Calculated properties

the ZrCoBi (110) (F-43m)/KF (100) (Fm-3m) interface was studied in r²SCAN+rVV10, where its work of separation equals 0.580 J/m², its shortest distance across equals 2.12 Å and its interface dipole equals 3.70 eV.

ordered ZnSe<sub>0.75</sub>S<sub>0.25</sub> in P-43m was studied in DFT (r2SCAN), where its bulk modulus equals 68 GPa.

a NbIr(001) slab in P4/mmm (Nb termination above Ir) was studied in DFT (r2SCAN), where its work function equals 4.77 eV.

wurtzite ZnO (biaxial ε<sub>∥</sub> = -1%, (10-10) plane) was studied in Tersoff (force field), where its lowest optical phonon at the zone centre (negative if imaginary) equals 138.3 cm⁻¹.